* Na2MnS2 (Ibam): r2SCAN (remark: not the ground state) volume of the unit cell 439.2 Å³, number of formula units Z 4, volume per atom 21.96 Å³
* zirconium oxysulfide (Pmmn): PBE unit-cell volume (Z = 2) 128.4 Å³
* Cr2CoGa (P2/m): r2SCAN cell volume V 1010 Å³, number of formula units Z 20
* CaAl2SeTe3 (P1): LDA unit cell volume (7 atoms) 208.0 Å³
* F8Mo9O23 (P1): r2SCAN+U+rVV10 unit cell volume (40 atoms) 577.2 Å³
* O12P4V (C2/c): r2SCAN+U volume of the conventional unit cell (Z = 4) 831.0 Å³
* Hg3Ag (Pmm2): r2SCAN cell volume V (4 atoms) 88.49 Å³
* Ga3InS2Te2 (Cm): r2SCAN+D3(BJ) unit-cell volume (16 atoms) 430.4 Å³
* F6GeHg (R-3): PBE0 conventional cell volume (hexagonal axes) 351.0 Å³, number of atoms in the cell 24
* BiPdSe (P213): AM05 unit cell volume (Z = 4) 271.6 Å³
* barium uranate (R-3m): r2SCAN+rVV10 cell volume V (hexagonal axes, 18 atoms) 266.4 Å³
* CrF7W (P21): r2SCAN+U+rVV10 unit-cell volume (Z = 4) 475.2 Å³
* Br4K3Rb (Pm-3m): r2SCAN+rVV10 cell volume (8 atoms) 291.4 Å³
* C3In2 (C2/m): HSE06 unit cell volume 160.3 Å³, number of formula units Z 2, volume per atom 16.03 Å³
* Ca3Rh2H (C2/c): r2SCAN volume of the unit cell 477.4 Å³, number of formula units Z 4, volume per atom 19.89 Å³
* dinickel germanide (Pmmn): r2SCAN+rVV10 cell volume (6 atoms) 69.68 Å³
* Ag3Au (P63/mmc): EAM (force field) unit-cell volume (Z = 2) 135.5 Å³
* Pd2Al (Pnma): HSEsol volume of the unit cell 167.6 Å³, number of formula units Z 4
* CrF5Zn (C2/c): r2SCAN+U unit cell volume (Z = 4) 339.6 Å³
* FeW3 (Cmmm): r2SCAN+rVV10 volume of the unit cell (8 atoms) 118.7 Å³, volume per atom 14.84 Å³
* BiLaO6U (P3m1): r2SCAN volume of the conventional unit cell (Z = 1) 128.2 Å³
* Ge7Sn (Pmm2): GFN1-xTB (tight binding) volume of the unit cell 201.3 Å³, number of formula units Z 1
* HgGaBr4 (P-1): PET-MAD-S 1.6+D3(BJ) (machine-learned potential) cell volume (12 atoms) 374.0 Å³, volume per atom 31.17 Å³
* O6TaYZr (Cc): r2SCAN cell volume 431.6 Å³, number of atoms in the cell 36, volume per atom 11.99 Å³